When Sc2Hf3N6 (C2/m) is calculated with r2SCAN meta-GGA, the cell volume (Z = 2) is 274.6 Å³ and the volume per atom is 12.48 Å³.
We ran r2SCAN meta-GGA on the Ir-Al compound Ir$_8$Al (No. 139) and found that its unit cell volume is 256.6 Å³ and its number of atoms in the cell is 18.
When the Mg-W-Au compound Mg$_2$WAu$_3$ (No. 123) is calculated with DFT (PBEsol), the unit cell volume is 99.83 Å³ and the number of formula units Z is 1.
When the Nb-Mo compound Nb$_7$Mo (No. 123) is calculated with PET-MAD-S 1.6 (machine-learned potential), the cell volume is 143.1 Å³, the number of formula units Z is 1 and the volume per atom is 17.89 Å³.
We ran r2SCAN+rVV10 on HfSnPt2Se8 (C2/m) and found that its unit cell volume is 565.9 Å³ and its number of atoms in the cell is 24.
When Mg2GeO4 (I4/mmm) is calculated with MACE-MPA-0 (machine-learned potential), the cell volume V is 149.1 Å³ and the number of atoms in the cell is 14.
When TaMoGe2Si2 (C2/m) is calculated with optB88-vdW, the unit cell volume (12 atoms) is 185.1 Å³ and the volume per atom is 15.42 Å³.
When K$_2$AgCr$_2$O$_8$·2H$_2$O (No. 2) is calculated with r2SCAN meta-GGA, the cell volume is 244.2 Å³ and the number of formula units Z is 1.
We ran r2SCAN+D4 on NSe$_2$Br$_3$ (No. 11) and found that its volume of the conventional unit cell (Z = 2) is 338.6 Å³ and its volume per atom is 28.22 Å³.
We ran r2SCAN meta-GGA on NaPoSe$_2$ (No. 141) and found that its unit cell volume is 433.5 Å³ and its number of atoms in the cell is 16.
We ran DFT (PBEsol) on Mn$_2$Fe$_2$CoPd$_2$Ni (No. 69) and found that its cell volume (Z = 4) is 398.7 Å³.
When Pb2SSe (R-3m) is calculated with DFT (PBE), the unit cell volume (hexagonal axes, 12 atoms) is 342.6 Å³.
When BaHgSe$_2$ (barium mercury selenide) (No. 36) is calculated with vdW-DF-cx, the cell volume V (16 atoms) is 479.0 Å³.
When ilmenite-type calcium stannate is calculated with PET-MAD-S 1.6 (machine-learned potential), the volume of the unit cell (hexagonal axes) is 401.6 Å³ and the number of atoms in the cell is 30.
When LaBiGa$_2$O$_6$ (lanthanum bismuth gallium oxide) (No. 44) is calculated with optB88-vdW, the volume of the unit cell is 245.0 Å³ and the number of atoms in the cell is 20.
We ran DFT (PBE) on the Ca-Au-Bi compound Ca$_2$AuBi (No. 225) and found that its conventional cell volume is 442.4 Å³ and its number of formula units Z is 4.
When BaB$_2$S$_4$ (No. 9) is calculated with r2SCAN meta-GGA, the volume of the conventional unit cell (Z = 4) is 606.2 Å³.
We ran SCAN+rVV10 on GePtS3Se (Pm) and found that its cell volume is 120.9 Å³, its number of formula units Z is 1 and its volume per atom is 20.15 Å³.
We ran r2SCAN meta-GGA on silver nickelate (No. 8) and found that its volume of the conventional unit cell is 778.2 Å³, its number of atoms in the cell is 64 and its volume per atom is 12.16 Å³.
We ran r2SCAN+SOC on Ti3NbRu4 (Pmmm) and found that its unit cell volume is 118.1 Å³ and its number of formula units Z is 1.
When Na$_2$AcPuTe$_4$ (sodium actinium plutonium telluride) (No. 10) is calculated with r2SCAN+rVV10, the conventional cell volume is 275.6 Å³, the number of atoms in the cell is 8 and the volume per atom is 34.45 Å³.
We ran r2SCAN0 on Li$_2$HfNb$_6$O$_{11}$ (lithium hafnium niobium oxide) (No. 164) and found that its conventional cell volume (Z = 1) is 239.2 Å³ and its volume per atom is 11.96 Å³.
We ran r2SCAN meta-GGA on magnesium germanium phosphide (No. 122) and found that its cell volume V (16 atoms) is 352.8 Å³.
We ran r2SCAN meta-GGA on Sm$_2$RuSi (samarium ruthenium silicide) (No. 38) and found that its volume of the unit cell (8 atoms) is 183.9 Å³.